First-principles data

Formula  Symmetry  Functional  Remark  Average altermagnetic spin splitting (HSE06) [eV]
cubic Cu6CrO8  Fm-3m, No. 225  a test of r2SCAN+U's magnetic order (no splitting calculated)  not an altermagnet  0.000
tetragonal sodium manganese dioxide  I41/amd, No. 141  a study of an altermagnet's splitting in HSE06 (with r2SCAN+U's k-mesh correction)  from a coarse k-mesh  0.081